{"compound": "Mo2N3(010) surface", "space_group": "Cm", "system": "4.3 Å slab", "method": "PBEsol+DMFT", "Sommerfeld coefficient γ [mJ/(mol K²)]": 5.350}
{"compound": "ZrHf3Sc6", "space_group": "P21/m", "method": "DFT-r2SCAN", "energy above the convex hull [meV/atom]": 68, "cohesive energy [eV/atom]": 4.83, "D(EF) [per eV per atom]": 1.07, "bare electronic specific heat coefficient γ [mJ/(mol K²)]": 25.2, "density [g cm⁻³]": 6.31, "SOC-corrected formation energy [eV/atom]": 0.060}
{"compound": "Pt3Ca2Ge5", "space_group": "Ibam", "method": "DFT-r2SCAN", "energy above the convex hull [meV/atom]": 3, "cohesive energy [eV/atom]": 4.80, "D(EF) [per eV per atom]": 0.31, "bare electronic specific heat coefficient γ [mJ/(mol K²)]": 7.4, "density [g cm⁻³]": 9.03, "SOC-corrected formation energy [eV/atom]": -0.723}
{"compound": "PtMgSe2", "space_group": "Immm", "method": "r2SCAN+rVV10", "energy above the convex hull [meV/atom]": 168, "cohesive energy [eV/atom]": 4.09, "D(EF) [per eV per atom]": 0.06, "bare electronic specific heat coefficient γ [mJ/(mol K²)]": 0.52, "density [g cm⁻³]": 6.94, "SOC-corrected formation energy [eV/atom]": -0.743}
{"compound": "Ag2Cs2Br5", "space_group": "P4/mmm", "method": "r2SCAN+rVV10", "energy above the convex hull [meV/atom]": 29, "cohesive energy [eV/atom]": 2.84, "D(EF) [per eV per atom]": 0.22, "bare electronic specific heat coefficient γ [mJ/(mol K²)]": 4.77, "density [g cm⁻³]": 4.75}
{"compound": "Sn3GaPd4Y2", "space_group": "P-4m2", "method": "DFT-r2SCAN", "energy above the convex hull [meV/atom]": 63, "cohesive energy [eV/atom]": 4.49, "D(EF) [per eV per atom]": 0.46, "bare electronic specific heat coefficient γ [mJ/(mol K²)]": 10.8, "density [g cm⁻³]": 8.23, "SOC-corrected formation energy [eV/atom]": -0.759}
{"compound": "In3Cd2ZnV", "space_group": "C2/m", "method": "PBEsol+DMFT", "Sommerfeld coefficient γ [mJ/(mol K²)]": 8.526}
{"compound": "an amorphous solid of 57.7% PbO, 19.4% Bi2O3, 22.9% SiO2 by moles", "method": "r2SCAN+rVV10", "remark": "a learned potential made the glass; the cells have voids", "vibrational contribution to the entropy at 300 K [k_B per atom]": 3.48, "ZPE [meV/atom]": 57.3}
{"compound": "ZnCuZr4", "space_group": "I422", "method": "DFT-r2SCAN", "energy above the convex hull [meV/atom]": 18, "cohesive energy [eV/atom]": 4.84, "D(EF) [per eV per atom]": 1.20, "bare electronic specific heat coefficient γ [mJ/(mol K²)]": 16.98, "density [g cm⁻³]": 7.01}
{"compound": "D019 InNi3", "method": "PBEsol, quasi-harmonic to first order, at constant pressure, with the electrons' part, if any", "constant-pressure heat capacity at 300 K calculated with PBEsol [J/(mol K)]": 99.2}
{"compound": "GaV2", "space_group": "Cmcm", "method": "DFT-r2SCAN", "energy above the convex hull [meV/atom]": 44, "cohesive energy [eV/atom]": 4.30, "D(EF) [per eV per atom]": 0.66, "bare electronic specific heat coefficient γ [mJ/(mol K²)]": 4.65, "density [g cm⁻³]": 6.93}
{"compound": "WMoNb2Pt2S12", "space_group": "C2", "method": "PBEsol+DMFT", "Sommerfeld coefficient γ [mJ/(mol K²)]": 17.37}
{"compound": "CrMgBi2O6", "space_group": "P-1", "method": "r2SCAN+U", "energy above the convex hull [meV/atom]": 89, "D(EF) [per eV per atom]": 0.07, "bare electronic specific heat coefficient γ [mJ/(mol K²)]": 1.6, "density [g cm⁻³]": 8.35, "SOC-corrected formation energy [eV/atom]": -1.779}
{"compound": "Ni7Co", "space_group": "Fm-3m", "method": "DFT-r2SCAN", "energy above the convex hull [meV/atom]": 11, "cohesive energy [eV/atom]": 4.66, "D(EF) [per eV per atom]": 1.00, "bare electronic specific heat coefficient γ [mJ/(mol K²)]": 18.96, "density [g cm⁻³]": 9.23}
{"compound": "Au4Cs6H", "space_group": "P4/mnc", "method": "DFT-r2SCAN", "energy above the convex hull [meV/atom]": 8, "cohesive energy [eV/atom]": 2.14, "D(EF) [per eV per atom]": 0.52, "bare electronic specific heat coefficient γ [mJ/(mol K²)]": 13.4, "density [g cm⁻³]": 5.85, "SOC-corrected formation energy [eV/atom]": -0.282}
{"compound": "MnNiIr2", "space_group": "I4/mmm", "method": "DFT-r2SCAN", "energy above the convex hull [meV/atom]": 51, "cohesive energy [eV/atom]": 5.73, "D(EF) [per eV per atom]": 0.80, "bare electronic specific heat coefficient γ [mJ/(mol K²)]": 7.60, "density [g cm⁻³]": 15.84, "SOC-corrected formation energy [eV/atom]": -0.202}
{"compound": "a-SnO2–ZnO–WO3 (58 mol% SnO2, 27 mol% ZnO, 15 mol% WO3)", "method": "r2SCAN+rVV10", "remark": "a learned potential made the glass", "vibrational contribution to the entropy at 300 K [k_B per atom]": 2.49, "ZPE [meV/atom]": 68.2}
{"compound": "NiCrO4·H2O", "space_group": "C2/c", "method": "r2SCAN+U", "vibrational entropy S_vib at T = 50 K [J/(mol K)]": 9.0, "vibrational entropy S_vib at T = 100 K [J/(mol K)]": 35.1, "vibrational entropy S_vib at T = 200 K [J/(mol K)]": 91.8, "vibrational entropy S_vib at T = 298 K [J/(mol K)]": 141.3, "vibrational entropy S_vib at T = 600 K [J/(mol K)]": 252.9, "vibrational entropy S_vib at T = 1000 K [J/(mol K)]": 349.2}
{"compound": "Pd3Sn with 2/15 substitution of Pd atoms by Pt and 2/5 substitution of Sn atoms by Bi", "method": "DFT-r2SCAN", "ΔV/V on formation from the elements [%]": -13.26, "heat of formation [eV/atom]": -0.4039, "energy above the convex hull of competing phases [eV/atom]": 0.0066}
{"compound": "Ni7Rh", "space_group": "Fm-3m", "method": "DFT-r2SCAN", "energy above the convex hull [meV/atom]": 14, "cohesive energy [eV/atom]": 4.74, "D(EF) [per eV per atom]": 1.19, "bare electronic specific heat coefficient γ [mJ/(mol K²)]": 22.40, "density [g cm⁻³]": 9.64}
{"compound": "Ni4MgCa5", "space_group": "C2/m", "method": "DFT-r2SCAN", "energy above the convex hull [meV/atom]": 78, "cohesive energy [eV/atom]": 3.11, "D(EF) [per eV per atom]": 0.68, "bare electronic specific heat coefficient γ [mJ/(mol K²)]": 16.0, "density [g cm⁻³]": 3.04}
{"compound": "IrTiSbO6", "space_group": "P42nm", "method": "r2SCAN, quasi-harmonic to first order, at constant pressure, with the electrons' part, if any", "CP (r²SCAN, T = 300 K) [J/(mol K)]": 163.8}
{"compound": "Ca2CoNi3", "space_group": "C2/m", "method": "PBEsol+DMFT", "Sommerfeld coefficient γ [mJ/(mol K²)]": 22.122}
{"compound": "amorphous Si77Zr15B8 oxynitride with 55% N", "method": "r2SCAN+rVV10", "remark": "a learned potential made the glass", "vibrational contribution to the entropy at 300 K [k_B per atom]": 1.49, "ZPE [meV/atom]": 104}